Calculated properties

| Compound | Space group | System | Method | Remark | Result |
|---|---|---|---|---|---|
| rhombohedral dysprosium oxide fluoride | - | V(O) | hybrid DFT (HSE06) | further charges may be stable; 4f levels left out | (+2/+1) defect level above the top of the valence band 4.37 eV; (+2/+1) defect level below the bottom of the conduction band 2.29 eV; (+1/0) defect level above the top of the valence band 4.74 eV; (+1/0) defect level below the bottom of the conduction band 1.93 eV; (0/-1) defect level above the top of the valence band 5.98 eV; (0/-1) defect level below the bottom of the conduction band 0.68 eV |
| lithium metagermanate | Cmc2₁, No. 36 | V(Li) | r2SCAN with HSE06 band edges | further charges may be stable | (0/-1) defect level above the top of the valence band 2.16 eV; (0/-1) defect level below the bottom of the conduction band 3.51 eV |
| wurtzite gallium mononitride | P6₃mc, No. 186 | Cu(Ga) | r2SCAN with HSE06 band edges | - | (0/-1) defect level above the top of the valence band 1.51 eV; (0/-1) defect level below the bottom of the conduction band 1.68 eV; (-1/-2) defect level above the top of the valence band 2.78 eV; (-1/-2) defect level below the bottom of the conduction band 0.41 eV |
| anatase (titanium(IV) oxide) | - | Nb(Ti)–Y(Ti) | hybrid DFT (HSE06) | - | (+1/0) defect level above the top of the valence band 0.89 eV; (+1/0) defect level below the bottom of the conduction band 2.76 eV |
| dibarium titanate | P2₁/c, No. 14 | Al(Ti) | hybrid DFT (HSE06) | - | (0/-1) defect level above the top of the valence band 1.25 eV; (0/-1) defect level below the bottom of the conduction band 4.51 eV |
| alpha-quartz silicon(IV) oxide | - | Ga(Si)–S(O) | DFT (r2SCAN) | - | (+2/+1) defect level above the top of the valence band 0.51 eV; (+1/0) defect level above the top of the valence band 1.15 eV; (0/-1) defect level above the top of the valence band 2.06 eV |
| beta-lithium orthophosphate | - | Cl(O), Wyckoff 4b, (x, y, z) = (0.21, 0.69, 0.4) | r2SCAN with HSE06 band edges | - | (+1/0) defect level above the top of the valence band 5.27 eV; (+1/0) defect level below the bottom of the conduction band 2.74 eV; (0/-1) defect level above the top of the valence band 5.36 eV; (0/-1) defect level below the bottom of the conduction band 2.65 eV |
| CrVO4-type indium orthophosphate | - | V(O), at (0, 0.25, 0.06), Wyckoff 8f | DD-RSH-CAM | further charges may be stable | (+2/+1) defect level above the top of the valence band 3.03 eV; (+2/+1) defect level below the bottom of the conduction band 3.59 eV; (+1/0) defect level above the top of the valence band 3.26 eV; (+1/0) defect level below the bottom of the conduction band 3.37 eV |
| AgZn2AlS4 | I-42m | Yb on Ag's site | hybrid DFT (HSE06) | - | (+2/+1) defect level above the top of the valence band 0.28 eV; (+2/+1) defect level below the bottom of the conduction band 2.81 eV; (+1/0) defect level above the top of the valence band 3.04 eV; (+1/0) defect level below the bottom of the conduction band 0.04 eV |
| SrZr4(PO4)6 | R-3 | interstitial Sr | r2SCAN with HSE06 band edges | further charges may be stable | (+2/+1) defect level above the top of the valence band 5.33 eV; (+2/+1) defect level below the bottom of the conduction band 1.08 eV |
| α-beryllium monoxide | - | Cl(O) | r2SCAN with HSE06 band edges | - | (+1/0) defect level above the top of the valence band 8.45 eV; (+1/0) defect level below the bottom of the conduction band 1.12 eV; (0/-1) defect level above the top of the valence band 8.47 eV; (0/-1) defect level below the bottom of the conduction band 1.10 eV |
| amorphous O₀.₆₆₆₇Hf₀.₁₆₆₇Si₀.₁₆₆₇ | - | Ba(Hf), site average | DFT (r2SCAN) | the same calculation in HSE06 failed its lab check; a learned potential made the glass | (0/-1) defect level above the top of the valence band 1.26 eV; (-1/-2) defect level above the top of the valence band 0.79 eV; (0/-2) defect level above the top of the valence band 1.03 eV |
| Bi3SbTe6 | R-3m | N on Te's site, site 6c at 0 0 0.21 | hybrid DFT (HSE06) | - | (0/-1) defect level above the top of the valence band 0.00 eV |
| AgGaTeSe | Cc, No. 9 | Si(Ga) | DD-RSH-CAM | further charges may be stable | (+1/-1) defect level above the top of the valence band 1.53 eV; (+1/-1) defect level below the bottom of the conduction band 0.11 eV |
| h-boron nitride | P6₃/mmc, No. 194 | Mn(B) | DD-RSH-CAM | - | (+1/0) defect level above the top of the valence band 1.92 eV; (+1/0) defect level below the bottom of the conduction band 4.81 eV; (0/-1) defect level above the top of the valence band 3.46 eV; (0/-1) defect level below the bottom of the conduction band 3.28 eV; (-1/-2) defect level above the top of the valence band 6.52 eV; (-1/-2) defect level below the bottom of the conduction band 0.22 eV |
| Zn₄SeS₃ | P-43m, No. 215 | V(S) | r2SCAN with HSE06 band edges | - | (+2/0) defect level above the top of the valence band 1.56 eV; (+2/0) defect level below the bottom of the conduction band 1.46 eV; (0/-1) defect level above the top of the valence band 2.53 eV; (0/-1) defect level below the bottom of the conduction band 0.50 eV; (-1/-2) defect level above the top of the valence band 2.55 eV; (-1/-2) defect level below the bottom of the conduction band 0.48 eV |
| MgCdSi₂As₄ | I-4, No. 82 | Hᵢ | hybrid DFT (HSE06) | - | (+1/-1) defect level above the top of the valence band 1.11 eV; (+1/-1) defect level below the bottom of the conduction band 0.77 eV |
| strontium indium oxide | Pnma, No. 62 | V(Sr) | r2SCAN with HSE06 band edges | further charges may be stable | (-1/-2) defect level above the top of the valence band 1.18 eV; (-1/-2) defect level below the bottom of the conduction band 2.28 eV |
| SrYF5 | C2/c | Mg on Y's site | r2SCAN with HSE06 band edges | further charges may be stable | (0/-1) defect level above the top of the valence band 1.76 eV; (0/-1) defect level below the bottom of the conduction band 7.72 eV |
| stillwellite-type barium borophosphate | - | V(B) | hybrid DFT (HSE06) | - | (+1/0) defect level above the top of the valence band 1.35 eV; (+1/0) defect level below the bottom of the conduction band 6.18 eV |
| double perovskite Ba₂ScTaO₆ | Fm-3m, No. 225 | Mg(Sc) | r2SCAN with HSE06 band edges | - | (0/-1) defect level above the top of the valence band 0.56 eV; (0/-1) defect level below the bottom of the conduction band 4.10 eV |
| 2H-stannic sulfide | - | Sb(Sn) | hybrid DFT (HSE06) | - | (+1/0) defect level above the top of the valence band 1.59 eV; (+1/0) defect level below the bottom of the conduction band 0.80 eV; (0/-1) defect level above the top of the valence band 1.78 eV; (0/-1) defect level below the bottom of the conduction band 0.62 eV |
| chalcopyrite CuAlS2 | I-42d | Mn on Cu's site | hybrid DFT (HSE06) | - | (+1/0) defect level above the top of the valence band 2.66 eV; (+1/0) defect level below the bottom of the conduction band 0.49 eV |
| HgZn₃Te₄ | Pmn2₁, No. 31 | Znᵢ | hybrid DFT (HSE06) | further charges may be stable | (+2/+1) defect level above the top of the valence band 0.71 eV; (+2/+1) defect level below the bottom of the conduction band 0.94 eV; (+1/0) defect level above the top of the valence band 0.91 eV; (+1/0) defect level below the bottom of the conduction band 0.74 eV |